{"compound": "NaZnSb", "space_group": "Pbca", "method": "DFT (r2SCAN)", "volume of the conventional unit cell [Å³]": 551.8, "number of formula units Z": 8}
{"compound": "Rh₁₀SiGe₅", "space_group": "Pm, No. 6", "method": "DFT (r2SCAN)", "cell volume V [Å³]": 224.8, "number of formula units Z": 1, "volume per atom [Å³]": 14.05}
{"compound": "vacancy-ordered double perovskite Rb₂SnBr₆", "method": "DFT (PBEsol)", "cell volume (Z = 4) [Å³]": 1200, "volume per atom [Å³]": 33.33}
{"compound": "VReSe₃Te", "space_group": "Pm, No. 6", "method": "rev-vdW-DF2", "volume of the conventional unit cell (6 atoms) [Å³]": 128.3}
{"compound": "Hg₇S₅Se₂", "space_group": "R3m, No. 160", "method": "PET-OMAD-S (machine-learned potential)", "conventional cell volume (hexagonal axes, Z = 3) [Å³]": 1104}
{"compound": "AgAl", "space_group": "P3m1, No. 156", "method": "EAM (force field)", "remark": "doubtful: it relaxed to a cell whose proportions differ from the given one's by over 8%", "volume of the unit cell [Å³]": 67.46, "number of atoms in the cell": 4}
{"compound": "KNbTe₂", "space_group": "P2₁/m, No. 11", "method": "r2SCAN+rVV10", "unit-cell volume [Å³]": 224.4, "number of formula units Z": 2}
{"compound": "ZrRh4Zn3", "space_group": "P4/mmm", "method": "DFT (r2SCAN)", "unit cell volume (Z = 1) [Å³]": 114.2}
{"compound": "YAlF6", "space_group": "R-3", "method": "DFT (r2SCAN)", "volume of the conventional unit cell (hexagonal axes, 24 atoms) [Å³]": 351.1}
{"compound": "Fe₄Ni₅Pt", "space_group": "Amm2, No. 38", "method": "EAM (force field)", "cell volume V (Z = 2) [Å³]": 227.3}
{"compound": "AlB3N2P2", "space_group": "P3m1", "method": "GFN1-xTB (tight binding)", "unit cell volume (8 atoms) [Å³]": 86.22}
{"compound": "ScAlO₃", "space_group": "R3̄c, No. 167", "method": "rigid-ion Morse (force field)", "cell volume (hexagonal axes, 30 atoms) [Å³]": 295.3}
{"compound": "Cd₃SnSeTe₃", "space_group": "P4/mmm, No. 123", "method": "HSEsol", "conventional cell volume [Å³]": 214.3, "number of formula units Z": 1}
{"compound": "ReAl₁₂", "space_group": "Im3̄, No. 204", "method": "DFT (r2SCAN)", "unit cell volume [Å³]": 418.9, "number of atoms in the cell": 26}
{"compound": "Ni₃P₂", "space_group": "P4̄m2, No. 115", "method": "DFT (r2SCAN)", "unit cell volume (Z = 1) [Å³]": 60.22}
{"compound": "Mn₃₉Fe₁₅GeB", "space_group": "P1, No. 1", "method": "DFT (r2SCAN)", "unit cell volume [Å³]": 720.7, "number of atoms in the cell": 56}
{"compound": "Pb₄SnSe₃Te₂", "space_group": "R3m, No. 160", "method": "DFT (r2SCAN)", "unit-cell volume (hexagonal axes, 30 atoms) [Å³]": 932.6}
{"compound": "Mg₁₄HgCdO₁₆", "space_group": "P4/mmm, No. 123", "method": "hybrid DFT (HSE06)", "volume of the unit cell [Å³]": 319.4, "number of atoms in the cell": 32}
{"compound": "BeCdHgSe₃", "space_group": "Cm, No. 8", "method": "DFT (PBEsol)", "unit-cell volume [Å³]": 288.6, "number of atoms in the cell": 12}
{"compound": "VMo₂Pd₈", "space_group": "C2/m, No. 12", "method": "DFT (r2SCAN)", "conventional cell volume (22 atoms) [Å³]": 326.3}
{"compound": "LaI₃", "space_group": "I4/m, No. 87", "method": "DFT (r2SCAN)", "unit cell volume [Å³]": 1680, "number of atoms in the cell": 32, "volume per atom [Å³]": 52.49}
{"compound": "BaAcGe₃", "space_group": "I4̄2d, No. 122", "method": "hybrid DFT (HSE06)", "unit cell volume (Z = 8) [Å³]": 1212}
{"compound": "CdF2", "space_group": "P42/mnm", "method": "DFT (PBE)", "volume of the conventional unit cell (6 atoms) [Å³]": 96.61, "volume per atom [Å³]": 16.10}
{"compound": "W₃Au", "space_group": "Pm3̄n, No. 223", "method": "AM05", "volume of the conventional unit cell (8 atoms) [Å³]": 126.0}
{"compound": "Ga₄Al₃NSb₆", "space_group": "R3m, No. 160", "method": "DFT (r2SCAN)", "unit cell volume (hexagonal axes, Z = 3) [Å³]": 1111, "volume per atom [Å³]": 26.45}
{"compound": "Ru₅Ge", "space_group": "P2/m, No. 10", "method": "PET-MAD-S 1.6 (machine-learned potential)", "volume of the conventional unit cell (Z = 1) [Å³]": 82.76}
{"compound": "NaLiPd₆", "space_group": "C2/m, No. 12", "method": "PET-OMat-S (machine-learned potential)", "unit cell volume [Å³]": 247.2, "number of formula units Z": 2, "volume per atom [Å³]": 15.45}
{"compound": "YCuAs", "space_group": "P6̄m2, No. 187", "method": "optB88-vdW", "unit cell volume [Å³]": 58.12, "number of formula units Z": 1}
{"compound": "Sr₂BiGaO₆", "space_group": "P2₁/c, No. 14", "method": "hybrid DFT (HSE06)", "volume of the unit cell (Z = 2) [Å³]": 258.6}
{"compound": "WNbSe2Te2", "space_group": "P3m1", "method": "r2SCAN+D3(BJ)", "unit-cell volume [Å³]": 142.6, "number of formula units Z": 1, "volume per atom [Å³]": 23.76}
{"compound": "Li₂MnFeO₄", "space_group": "I4̄m2, No. 119", "method": "DFT (r2SCAN)", "cell volume V (Z = 2) [Å³]": 140.5, "volume per atom [Å³]": 8.780}
{"compound": "MgAlTe₂I", "space_group": "I4̄2d, No. 122", "method": "r2SCAN+rVV10", "unit cell volume [Å³]": 1360, "number of formula units Z": 8}